ordered Ga₀.₅Al₁.₅O₃ [P1̄] was studied in DFT (r2SCAN), where its unit cell volume (20 atoms) equals 192.0 Å³.

Nb₅VCoCu [Pmm2] was studied in PET-OMat-S (machine-learned potential), where its unit cell volume equals 128.5 Å³ and its number of formula units Z equals 1.

Within DFT (LDA), AgBiOSe [P4/nmm] is found to have a unit cell volume of 146.5 Å³ and a number of formula units Z of 2.

Within r2SCAN+rVV10, Tl₃BrCl₂ [Immm] is found to have a unit cell volume (12 atoms) of 401.4 Å³.

Within DFT-PBEsol, CdHgZn₂Se₄ [I4̄] is found to have a unit cell volume of 402.8 Å³ and a number of formula units Z of 2.

PbZnO₂ [P4mm] was studied in DFT (LDA), where its unit cell volume (Z = 3) equals 198.2 Å³ and its volume per atom equals 16.52 Å³.

Ca33Mn4SnO38 [R3] was studied in r2SCAN+U, where its unit cell volume (hexagonal axes, 228 atoms) equals 3087 Å³.

Within DFT-PBEsol, Si₅S₆ [C2/m] is found to have a unit cell volume of 373.0 Å³ and a number of formula units Z of 2.

Ba₂Cu₄Zn₃Ga [P4̄m2] was studied in DFT (r2SCAN), where its unit cell volume (Z = 1) equals 203.7 Å³.

Within DFT (r2SCAN), NiCu₂ [C2/m] is found to have a unit cell volume of 132.8 Å³, a number of formula units Z of 4 and a volume per atom of 11.07 Å³.

chalcopyrite copper indium telluride was studied in revPBE+D3(BJ), where its unit cell volume equals 478.1 Å³, its number of atoms in the cell equals 16 and its volume per atom equals 29.88 Å³.

Within r2SCAN+rVV10, Y₃HgInBr₁₂ [C2] is found to have a unit cell volume of 2366 Å³, a number of formula units Z of 4 and a volume per atom of 34.80 Å³.